{"compound": "cubic Sc2O3", "space_group": "Ia-3", "system": "Al on Sc's site next to a vacancy of O", "method": "r²SCAN", "transition level above valence band (+2/+1) [eV]": 3.01, "transition level above valence band (+1/0) [eV]": 3.65, "transition level above valence band (0/-1) [eV]": 4.57}
{"compound": "Ba3Sr2Si2N6", "space_group": "C2/c", "method": "r²SCAN", "gap slope with pressure [meV/GPa]": 30.9, "computed gap slope with log volume [eV]": -2.46, "computed least direct gap slope with log volume [eV]": -2.98, "hydrostatic bulk modulus [GPa]": 79.8}
{"compound": "La2CoInGa", "space_group": "P4/mmm", "method": "r²SCAN", "field gradient Vzz (La) [×10²¹ V/m²]": 12.7, "field gradient's asymmetry (La)": 0.34, "quadrupole coupling size (La) [MHz]": 63.5, "highest NQR line (La) [MHz]": 13.4, "field gradient Vzz (Co) [×10²¹ V/m²]": -15.1, "field gradient's asymmetry (Co)": 0.00}
{"compound": "K2HfH6", "space_group": "P-62m", "system": "point defect Ba_K, in equilibrium with the phases into which the crystal would decompose", "method": "r2SCAN with HSE06 band edges", "remark": "further charges may be stable", "formation energy with Fermi level at valence band top (charge +1) [eV]": -2.90, "formation energy with Fermi level at valence band top (charge 0) [eV]": 1.17}
{"compound": "NaNCO", "space_group": "R-3", "method": "HLE17", "computed band gap [eV]": 5.99}
{"compound": "Hf2CrPd", "space_group": "P4/mmm", "method": "r²SCAN", "electrons per atom (filled shells, Hf 5d)": 3.0, "band centre from the Fermi level (filled shells, Hf 5d) [eV]": -2.37, "electrons per atom (filled shells, Cr 3d)": 5.2, "band centre from the Fermi level (filled shells, Cr 3d) [eV]": -1.75, "electrons per atom (filled shells, Pd 4d)": 9.2, "band centre from the Fermi level (filled shells, Pd 4d) [eV]": -4.07}
{"compound": "CeI3Br", "space_group": "Cmcm", "method": "r2SCAN+rVV10", "energy of formation [eV/atom]": -1.33}
{"compound": "Li2HgSI2", "space_group": "Cmc2_1", "method": "r2SCAN+rVV10 shifted to the HSE06 gap", "refractive index at long wavelengths": 2.04, "electronic permittivity": 4.16, "refractive index at 589 nm": 2.12, "birefringence at long wavelengths": 0.196, "birefringence at 589 nm": 0.228, "Abbe number": 19}
{"compound": "Sr2CaAs2", "space_group": "Ibam", "system": "(121) surface", "method": "r2SCAN+rVV10", "surface energy [J/m2]": 0.72}
{"compound": "TaHf2C2", "space_group": "R-3m", "method": "r2SCAN+rVV10", "remark": "doubtful: it includes the strain energy of another functional's geometry", "energy of formation [eV/atom]": -0.87}
{"compound": "ZrOsSn", "space_group": "P-62m", "method": "HSE06", "density of states within about 0.2 eV of the Fermi level [states/eV per atom]": 0.273}
{"compound": "Cu2Au7", "space_group": "P-62m", "method": "r²SCAN", "mean Bader charge (Cu) [e]": 0.37, "mean Bader charge (Au) [e]": -0.11}